First-principles data

Compound; Space group; System; Theory; Work function [eV]
(10-10) EuGeZn surface; P6_3/mmc, No. 194; 2 Eu termination above ZnGe; r2SCAN meta-GGA; 2.43